First-principles data

Crystal, Symmetry, Theory, ωp [eV], r.m.s. Fermi speed [×10⁵ m/s], Resistivity–mean free path product (ρλ) [×10⁻¹⁶ Ω m²]
Hf3InB, "Pm-3m, No. 221", r²SCAN, 3.67, 4.66, 17.1